Calculated properties

With r2SCAN, we obtain for the 193Ir Mössbauer spectrum of NiIrF6 in R-3 an isomer shift (IS) at the Ir site relative to Ir metal of -1.87 mm/s.

Calculations on the 193Ir Mössbauer resonance in Y₂IrPt₃Ga₄ in P4̄m2, #115 with r2SCAN yield an isomer shift (IS) at the Ir site relative to Ir metal of -0.34 mm/s.

With r2SCAN, we obtain for the 193Ir Mössbauer spectrum of TaWIr2 in Pmmm an isomer shift (IS) at the Ir site relative to Ir metal of 0.83 mm/s.

Calculations on the 193Ir Mössbauer spectrum of IrCu4Zn5 in P4/mmm with r2SCAN yield an isomer shift (IS) at the Ir site relative to Ir metal of -1.01 mm/s.

With r2SCAN, we obtain for the 193Ir Mössbauer resonance in La₃Mg₃IrAu₂ in P6̄2m, #189 an isomer shift (IS) at the Ir site relative to Ir metal of 1.66 mm/s.

Calculations on the 193Ir Mössbauer resonance in Ti₂IrZn in P4/mmm, #123 with r2SCAN yield an isomer shift (IS) at the Ir site relative to Ir metal of 1.90 mm/s.

With r2SCAN, we obtain for the 193Ir Mössbauer resonance in MgHfIrGa in F4̄3m, #216 an isomer shift (IS) at the Ir site relative to Ir metal of 1.20 mm/s and a quadrupolar splitting for Ir of 0.00 mm/s.

With r2SCAN, we obtain for the 193Ir Mössbauer spectrum of La5Ir2Cu in I4/mcm an isomer shift (IS) at the Ir site relative to Ir metal of 2.62 mm/s.